Simulation summary

Y2SnMoO8 (space group I-4, no. 82) was studied in HSE, where its cell volume per atom equals 12.4 A^3/atom. the (001) Au3SnP7 surface (space group P2_1/m, no. 11) (outermost layer 3 Au, subsurface 3 P, from the bulk band edges) was studied in r²SCAN, where its E_vac − E_CBM equals 4.46 eV. Within r²SCAN, Y6IrAg5 (space group Cmmm) is found to have an Y 4d PDOS per atom integrated over occupied states of 2.1, an E_F-referenced center of mass of the occupied Y 4d partial DOS of -2.04 eV, an Ir 5d PDOS per atom integrated over occupied states of 8.1, an E_F-referenced center of mass of the occupied Ir 5d partial DOS of -2.53 eV, an Ag 4d PDOS per atom integrated over occupied states of 9.7 and an E_F-referenced center of mass of the occupied Ag 4d partial DOS of -5.24 eV. the (100) La3MgO surface (space group Pm-3m, no. 221) (outermost layer LaMg, subsurface La2O) was studied in r²SCAN+rVV10, where its E_vac − E_F equals 2.75 eV. Within r²SCAN, mercuric sulfide (space group Pnma, no. 62) (temperature: 900, carriers: electrons, doping: 19) is found to have a μ_e (AMSET, 900 K, second-best axis) of 11 cm²/Vs, a relative contribution of polar optical phonons to electron scattering in the pure crystal at 900 K of 95 %, a polar optical phonon scattering rate of electrons in the pure crystal at 900 K of 442.4 per ps, a μ_n from AMSET at 900 K and 10¹⁹ electrons/cm³ of 8 cm²/Vs, an AMSET n-type conductivity at 900 K for n = 10¹⁹ cm⁻³ of 14 S/cm and a maximum n-type power factor along the best axis at 900 K (AMSET) of 24.2 μW/(cm K²). BaSrLa2I10 (space group C2) was studied in r²SCAN, where its density equals 5.197 g/cc, its mean distance to the closest neighbouring atom equals 3.334 Å, its lattice constant a equals 6.441 Å, its cell parameter along the b axis equals 22.16 Å, its c-axis length equals 7.958 Å and its cell angle beta (conventional cell) equals 94.49 °. CrMnRh2 (space group P4/mmm, no. 123) was studied in r²SCAN+SOC, where its spin part of the magnetisation equals 0.15 T. Within GGA-PBEsol, Y2SnGe (space group Amm2) (3 + 3 superlattice) is found to have a cell volume per atom of 24.3 A^3/atom. Within r²SCAN+rVV10 with HSE06 band edges, the MgAl2O4(111)/MnTiO3(01-12) heterointerface is found to have a hole barrier from the film into the substrate of -1.68 eV and an electron barrier from the substrate into the film of 2.23 eV. Within r²SCAN, MnPtGe (space group Pnma, no. 62) is found to have an E_form of -0.48 eV atom⁻¹. Within GGA-PBEsol, Sr2HfS4 (space group I4/mmm, no. 139) (on the lattice of Ba2HfS4) is found to have a median photon energy hν for optical transitions of 4.340 eV. LaIrAl11 (space group C2/m, no. 12) was studied in r²SCAN, where its reflectance at 450 nm equals 69 %, its reflectance at 550 nm equals 73 %, its reflectance at 633 nm equals 75 % and its reflectance at 650 nm equals 75 %. YBiSn2O7 (space group Imma, no. 74) was studied in r²SCAN, where its Y 4d PDOS per atom integrated over occupied states equals 1.1, its normalized first moment of the occupied Y 4d projected density of states about the VBM equals -2.79 eV, its Bi 6s PDOS per atom integrated over occupied states equals 1.9, its normalized first moment of the occupied Bi 6s projected density of states about the VBM equals -8.04 eV, its Bi 6p PDOS per atom integrated over occupied states equals 1.2 and its normalized first moment of the occupied Bi 6p projected density of states about the VBM equals -3.70 eV. The point defect Mg_Ti (site 1 of 3) in Ti4CoCu3 (space group P4mm, no. 99) (1 in 16) was studied in GGA-PBEsol, where its substitutional energy equals 1.46 eV. Within r²SCAN+rVV10, amorphous Si56Mg44 oxynitride with 48% N (remark: a learned potential made the glass) is found to have a high-frequency relative permittivity (ε_∞) of 3.24 and a static dielectric constant ε_0 of 9.13. TaZnGa2 (space group I-4m2, no. 119) was studied in r²SCAN, where its intraband plasma frequency equals 4.79 eV, its √⟨v_F²⟩ equals 7.23 ×10⁵ m/s, its figure of merit ρ_0λ equals 15.9 ×10⁻¹⁶ Ω m², its ħω_p,min equals 4.77 eV, its maximum plasma frequency equals 4.83 eV and its ρλ product along the best axis equals 15.6 ×10⁻¹⁶ Ω m². V_Si–F_i in zinc-blende SiGe (an ordered alloy) was studied in HSE (remark: v_Si–F_i(-1) can rearrange into a lower defect; another spin is within 0.1 eV), where its total magnetisation (charge state -1) equals 2 μB. Y5ScNi2Zn4 (space group C2/m, no. 12) (+3% biaxial strain in the (001) plane, other dimensions held) was studied in GGA-PBEsol, where its D(E) averaged from about 0.4 eV below to about 0.4 eV above E_F equals 0.748 states/eV per atom, its E_strain equals 18.53 meV per atom and its average in-plane normal stress (+ tensile, − compressive) equals 4.623 GPa. Hf3CuAu2Al3 (space group P-62m, no. 189) was studied in r²SCAN (remark: metallic, and in good metals electrons carry most of the heat), where its B/G ratio equals 2.01, its longitudinal elastic wave velocity (v_l) equals 4.69 km/s, its shear sound velocity equals 2.56 km/s, its average elastic wave velocity v_m equals 2.86 km/s, its θ_D equals 328 K and its κ_min equals 0.81 W/m·K. SrCaMgSbAs (space group Cmc2_1, no. 36) was studied in r²SCAN+rVV10 and r²SCAN, where its strongest infrared line wavenumber equals 173 cm-1, its highest infrared intensity among the vibrational modes equals 403 km/mol, its IR intensity summed over all modes equals 1451 km/mol and its highest polar LO phonon frequency equals 305 cm-1. Within r²SCAN, the (11-1) Cu2ZnSiSe3S surface (space group Cm, no. 8) (outermost layer half a plane of Zn, subsurface S, from the bulk band edges) is found to have an E_vac − E_CBM of 4.14 eV. PdCu (space group R-3m, no. 166) was studied in r²SCAN, where its reflectance at 450 nm equals 58 %, its reflectance at 550 nm equals 64 %, its reflectance at 633 nm equals 66 % and its reflectance at 650 nm equals 67 %. Within HSE, Nb4CTe5 (space group C2/m) is found to have a calculated bandgap of 0.00 eV. Within r²SCAN+rVV10, PuBr3-type neptunium(III) bromide is found to have a B_0 of 26 GPa. Within r²SCAN, Ir3Ga3Ge4 (space group Im-3m, no. 229) is found to have an E_form of -0.40 eV atom⁻¹. Ba6GaSi2 (space group Immm, no. 71) was studied in r²SCAN, where its net spin moment equals 0.00 μB/atom. Within r²SCAN+SOC, p-type carriers in LiYbAlF6 (space group P-31c, no. 163) (remark: The undoped crystal's own electrons and holes change the coefficient by 10 μV/K or more up to 10²¹ per cm³ at 300 K, up to 10²¹ at 600 K and up to 10²¹ at 900 K, and the second set's often at heavier doping and lower temperature too. Those values, of which some even have their sign reversed, hang on the overlap, and on giving electrons and holes the same relaxation time. r2SCAN can close a real gap; The holes are so heavy that they may hop rather than move in bands, which the calculation assumes) is found to have a Seebeck coefficient α for a doping density of 1e+18/cm³ at 300 K of -37 μV/K, a Seebeck coefficient α for a doping density of 1e+19/cm³ at 300 K of -37 μV/K, a Seebeck coefficient α for a doping density of 1e+20/cm³ at 300 K of -38 μV/K and a Seebeck coefficient α for a doping density of 1e+21/cm³ at 300 K of -51 μV/K. Within PET-OMat-S (machine-learned potential), the point defect C_P (8-fold site) in Sr3Cd2P4 (space group C2/m, no. 12) (1 in 16) is found to have a substitutional energy of 3.57 eV. WMo2Te2Se4 (space group P3m1, no. 156) was studied in HSE06+SOC, where its Seebeck coefficient at zero doping and T = 600 K equals -387 μV/K and its Seebeck coefficient at zero doping and T = 900 K equals -241 μV/K. cesium tin triiodide (space group I4/mcm, no. 140) was studied in MACE-MPA-0 (machine-learned potential), where its lowest Γ-point phonon frequency excluding acoustic modes (imaginary reported as negative) equals -36.64 cm-1. Within r²SCAN+rVV10, a film of MoSi2(001) on Li2ZrF6(10-10) (remark: this method failed a lab check: work of separation) is found to have a work of interfacial separation of 0.274 J/m². Within r²SCAN, the (10-14) Ag3Au2Zn2 surface (space group R-3m, no. 166) is found to have an E_vac − E_F of 4.59 eV.